Calculated properties

melt-quenched amorphous Si–O–N (38.7 at.% Si, 29.4 at.% O and 31.9 at.% N) by r2SCAN+rVV10 (remark: a learned potential made the glass) -> S_vib at T = 300 K 1.36 k_B per atom, ZPVE 109 meV/atom
Ir4TiSc3 (P4/mmm) by r2SCAN -> energy above the convex hull 20 meV/atom, cohesive energy of the solid 6.72 eV atom⁻¹, DOS at the Fermi level 0.41 per eV per atom, bare electronic specific heat coefficient γ 7.68 mJ/(mol K²), ρ 12.18 g/cc, formation enthalpy with spin-orbit coupling -1.046 eV atom⁻¹
Ga4Pd7Y3 (C2/m) by r2SCAN -> energy above the convex hull 5 meV/atom, cohesive energy of the solid 4.63 eV atom⁻¹, DOS at the Fermi level 0.41 per eV per atom, bare electronic specific heat coefficient γ 13.4 mJ/(mol K²), ρ 8.64 g/cc
AlGaZnSe4 (I-4) by r2SCAN -> lattice vibrational entropy at 50 K 29.4 J/(mol K), lattice vibrational entropy at 100 K 84.7 J/(mol K), lattice vibrational entropy at 200 K 175.0 J/(mol K), lattice vibrational entropy at 298 K 237.3 J/(mol K), lattice vibrational entropy at 600 K 354.2 J/(mol K), lattice vibrational entropy at 1000 K 442.4 J/(mol K)
Zn6ZrY2 (P6/mmm) by r2SCAN -> energy above the convex hull 35 meV/atom, cohesive energy of the solid 2.92 eV atom⁻¹, DOS at the Fermi level 0.52 per eV per atom, bare electronic specific heat coefficient γ 10.89 mJ/(mol K²), ρ 6.48 g/cc
Al2Hf6N (Fm-3m) by r2SCAN -> lattice vibrational entropy at 50 K 40.5 J/(mol K), lattice vibrational entropy at 100 K 117.0 J/(mol K), lattice vibrational entropy at 200 K 233.1 J/(mol K), lattice vibrational entropy at 298 K 312.3 J/(mol K), lattice vibrational entropy at 600 K 461.7 J/(mol K), lattice vibrational entropy at 1000 K 575.1 J/(mol K)
Mn2OF3 (Amm2) by r2SCAN+U -> energy above the convex hull 50 meV/atom, DOS at the Fermi level 0.10 per eV per atom, bare electronic specific heat coefficient γ 1.50 mJ/(mol K²), ρ 4.21 g/cc
GaZnMn (Cmcm) by r2SCAN -> energy above the convex hull 76 meV/atom, cohesive energy of the solid 2.60 eV atom⁻¹, DOS at the Fermi level 0.31 per eV per atom, bare electronic specific heat coefficient γ 2.19 mJ/(mol K²), ρ 7.27 g/cc
Pd8MgY3 (R3m) by r2SCAN -> energy above the convex hull 112 meV/atom, cohesive energy of the solid 4.67 eV atom⁻¹, DOS at the Fermi level 0.36 per eV per atom, bare electronic specific heat coefficient γ 10.2 mJ/(mol K²), ρ 8.66 g/cc
PtPd2Ni3 (P-1) by r2SCAN -> energy above the convex hull 47 meV/atom, cohesive energy of the solid 4.66 eV atom⁻¹, DOS at the Fermi level 0.93 per eV per atom, bare electronic specific heat coefficient γ 13.08 mJ/(mol K²), ρ 12.39 g/cc, formation enthalpy with spin-orbit coupling -0.015 eV atom⁻¹
Sc3Pd4In (P4/mmm) by r2SCAN -> energy above the convex hull 17 meV/atom, cohesive energy of the solid 4.74 eV atom⁻¹, DOS at the Fermi level 0.55 per eV per atom, bare electronic specific heat coefficient γ 10.32 mJ/(mol K²), ρ 7.93 g/cc
Ag10Mg3Y4 (Cmce) by r2SCAN -> energy above the convex hull 0.0 meV/atom, cohesive energy of the solid 3.26 eV atom⁻¹, DOS at the Fermi level 0.53 per eV per atom, bare electronic specific heat coefficient γ 21.2 mJ/(mol K²), ρ 7.14 g/cc
V2NiPt6 (Fmmm) by r2SCAN -> energy above the convex hull 5 meV/atom, cohesive energy of the solid 5.81 eV atom⁻¹, DOS at the Fermi level 0.67 per eV per atom, bare electronic specific heat coefficient γ 14.13 mJ/(mol K²), ρ 17.18 g/cc, formation enthalpy with spin-orbit coupling -0.457 eV atom⁻¹
Hf3Ti3Te4Se2 (R32), 1 + 1 superlattice by PBEsol+DMFT -> Sommerfeld coefficient γ 4.78 mJ/(mol K²)
CuAgAuZn (F-43m) by r2SCAN -> energy above the convex hull 40 meV/atom, cohesive energy of the solid 3.00 eV atom⁻¹, DOS at the Fermi level 0.27 per eV per atom, bare electronic specific heat coefficient γ 2.52 mJ/(mol K²), ρ 12.07 g/cc, formation enthalpy with spin-orbit coupling -0.094 eV atom⁻¹
Au2PtRhLa4 (P2/m) by r2SCAN -> energy above the convex hull 37 meV/atom, cohesive energy of the solid 5.15 eV atom⁻¹, DOS at the Fermi level 0.54 per eV per atom, bare electronic specific heat coefficient γ 10.24 mJ/(mol K²), ρ 9.20 g/cc, formation enthalpy with spin-orbit coupling -0.922 eV atom⁻¹